BaSbO(BO₃) (Pnma), electrons in the conduction band by HSE06 + SOC -> highest power factor over relaxation time (with a coefficient of at least 100 microvolt per K, 300 K) 11 ×10¹⁰ W/(m K² s)
Li₃CuO₃ (P4₂/mnm), electrons in the conduction band by r2SCAN + SOC -> highest power factor over relaxation time (300 K) 11 ×10¹⁰ W/(m K² s), highest power factor over relaxation time (600 K) 19 ×10¹⁰ W/(m K² s), highest power factor over relaxation time (900 K) 19 ×10¹⁰ W/(m K² s)
Ag₂Hf(BO₃)₂ (C2/m), valence-band holes by HSE06 + SOC -> highest power factor over relaxation time (300 K) 12 ×10¹⁰ W/(m K² s), highest power factor over relaxation time (600 K) 25 ×10¹⁰ W/(m K² s), highest power factor over relaxation time (900 K) 32 ×10¹⁰ W/(m K² s)
BiGeF₅ (P1), valence-band holes by HSE06 + SOC -> highest power factor over relaxation time (300 K) 8.1 ×10¹⁰ W/(m K² s), highest power factor over relaxation time (600 K) 11 ×10¹⁰ W/(m K² s), highest power factor over relaxation time (900 K) 12 ×10¹⁰ W/(m K² s)